DFT results

B1 AgBr was studied in vdW-DF-cx, where its cell volume equals 189.9 Å³, its number of formula units Z equals 4 and its volume per atom equals 23.73 Å³. Ga16ZnMg7Si8As32 (space group I-42m, no. 121) was studied in r2SCANh, where its cell volume equals 2924 Å³, its number of formula units Z equals 2 and its volume per atom equals 22.84 Å³. MoZnHg7Mg7Se8S8 (space group Pm, no. 6) was studied in r2SCAN+rVV10, where its cell volume equals 808.6 Å³ and its number of formula units Z equals 1. CoNi3O4 (space group R-3m, no. 166) was studied in r2SCAN+U, where its cell volume (hexagonal axes) equals 222.5 Å³ and its number of formula units Z equals 3. Within PET-OMat-S (machine-learned potential), columbite-type SnO2 is found to have a cell volume of 148.5 Å³ and a number of atoms in the cell of 12. In3Ir2Ti3 (space group P-62m, no. 189) was studied in DFT-r2SCAN, where its cell volume (Z = 1) equals 141.3 Å³. GeSnS3Te (space group P3m1) was studied in r2SCAN+D3(BJ), where its cell volume equals 138.3 Å³, its number of atoms in the cell equals 6 and its volume per atom equals 23.05 Å³. Li2Cu2WS4 (space group I-42m) was studied in DFT-PBE, where its cell volume equals 329.9 Å³ and its number of atoms in the cell equals 18. Within DFT-r2SCAN, PtSi4C4Sn (space group P3m1) is found to have a cell volume of 127.4 Å³, a number of atoms in the cell of 10 and a volume per atom of 12.74 Å³. cubic diamond (C) was studied in MS2, where its cell volume (8 atoms) equals 44.77 Å³. Within r2SCAN+U, alpha-MoNiO4 is found to have a cell volume of 590.4 Å³ and a number of atoms in the cell of 48. Sn3Ge5 (space group Pmm2, no. 25) was studied in DFT-PBEsol, where its cell volume equals 216.7 Å³ and its number of formula units Z equals 1. In2MgS3 (space group P-3m1, no. 164) was studied in DFT-r2SCAN, where its cell volume equals 125.6 Å³ and its number of formula units Z equals 1. Within DFT (LDA), V2MgO2F8 (space group C2/m, no. 12) is found to have a cell volume (26 atoms) of 336.0 Å³ and a volume per atom of 12.92 Å³. Within DFT-PBE, NbSiAs (space group P4/nmm) is found to have a cell volume (Z = 2) of 97.95 Å³. Within DFT-r2SCAN, HfSc3CsS6 (space group P2_1/m, no. 11) is found to have a cell volume (22 atoms) of 541.0 Å³.